DFT results

We ran r²SCAN on güggenite (Cu2MgO3) and found that its unit cell volume (Z = 2) is 119.5 Å³.

We ran r²SCAN on SrCaPdNiAs4 (P1, triclinic) and found that its unit cell volume is 327.6 Å³ and its number of formula units Z is 2.

When ordered CsAu2As0.5P0.5 (Amm2, orthorhombic) is calculated with N12, the unit cell volume is 525.2 Å³ and the number of atoms in the cell is 16.

When potassium thallium barium fluoride (KTlBa2F8) (P2/m, monoclinic) is calculated with r²SCAN, the unit cell volume is 216.7 Å³ and the number of formula units Z is 1.

When copper nickel sulfide (Cu3NiS4) (P-43m, cubic) is calculated with r²SCAN, the unit cell volume is 150.3 Å³ and the number of formula units Z is 1.

When Ga2Al4P3N3 (P3m1, trigonal) is calculated with r²SCAN, the unit cell volume (Z = 1) is 180.9 Å³.

When intermetallic RhPdAg4 (Pmmm, orthorhombic) is calculated with HSE, the unit cell volume (Z = 1) is 99.08 Å³ and the volume per atom is 16.51 Å³.

We ran TPSS on carbon dioxide (Fd-3m, cubic) and found that its unit cell volume (Z = 8) is 256.1 Å³.

When MoSCl (F-43m, cubic) is calculated with rev-vdW-DF2, the unit cell volume (Z = 16) is 909.6 Å³.

We ran GGA-PBEsol on Sr4Pb4S4TeSe3 (R3m, rhombohedral) and found that its unit cell volume (hexagonal axes) is 1364 Å³ and its number of formula units Z is 3.

When NbZrSi2O8 (I-4m2, tetragonal) is calculated with MACE-MPA-0 (machine-learned potential), the unit cell volume (24 atoms) is 266.6 Å³.

When lanthanum rhodium copper antimonide (La2RhCu3Sb4) (P-4m2, tetragonal) is calculated with r²SCAN, the unit cell volume is 219.0 Å³ and the number of formula units Z is 1.

We ran DFT-LDA on ordered GeTe0.75Se0.25 (R3m, rhombohedral) and found that its unit cell volume (hexagonal axes, 24 atoms) is 601.9 Å³.

When intermetallic Ru4Pt (P6_3/mmc, hexagonal) is calculated with r²SCAN, the unit cell volume is 138.7 Å³ and the number of atoms in the cell is 10.

We ran r2SCAN+rVV10 on 1T-molybdenum disulfide (P-3m1, trigonal) and found that its unit cell volume (3 atoms) is 53.58 Å³.

We ran PET-OMAD-S (machine-learned potential) on intermetallic YAu4Cu2 (I4/mmm, tetragonal) and found that its unit cell volume (14 atoms) is 238.9 Å³.

When MgB2C2 (P222_1, orthorhombic) is calculated with GGA-PBEsol, the unit cell volume is 189.0 Å³ and the number of formula units Z is 4.

When Hf3SnSe2S6 (C2/m, monoclinic) is calculated with PBE+D3(BJ), the unit cell volume (Z = 2) is 546.9 Å³ and the volume per atom is 22.79 Å³.

When niobium ditelluride (Cc, monoclinic) is calculated with r2SCAN+D4, the unit cell volume is 2982 Å³ and the number of formula units Z is 36.

When AgPbCu15Zn7Sn8S32 (P1, triclinic) is calculated with r2SCANh, the unit cell volume is 1306 Å³, the number of formula units Z is 1 and the volume per atom is 20.40 Å³.

We ran r²SCAN on intermetallic BaPd2In2Ga (P4/mmm, tetragonal) and found that its unit cell volume is 146.2 Å³ and its number of atoms in the cell is 6.

When SnTiSe4 (I-4) is calculated with r²SCAN, the unit cell volume is 364.7 Å³ and the number of atoms in the cell is 12.

When aluminum chromium vanadium oxide (AlCrV2O6) (R3, rhombohedral) is calculated with r2SCAN+U, the unit cell volume (hexagonal axes) is 288.9 Å³ and the number of formula units Z is 3.

We ran r2SCAN+U on iron gallium oxide (Fe11Ga13O32) (P-1, triclinic) and found that its unit cell volume is 588.0 Å³ and its number of formula units Z is 1.